Computed values

CaFe2O4 (space group C2221, No. 20) by DFT (PBE) → volume 15.7 A^3/atom
AlCuTi2 (space group I4/mmm, No. 139) by DFT (PBE) → calculated bandgap energy 0.00 eV
As2Pd7Te2 (space group Imm2, No. 44) by r2SCAN meta-GGA → D_calc 9.86 g/cm3, cohesive energy per atom 3.81 eV atom⁻¹, density of states at the Fermi level 0.45 per eV per atom
AlB2N2P (space group I-4m2), -1.2% biaxial strain in the (001) plane by DFT (PBEsol) → lattice parameter a 2.934 Å, unit-cell parameter c 12.77 Å, D_calc 3.251 g/cm3, avg. NN distance rNN 1.754 Å, distance from aluminum to the closest atom in its first coordination shell 1.860 Å, longest Al–X distance (X = first-shell neighbor) 1.860 Å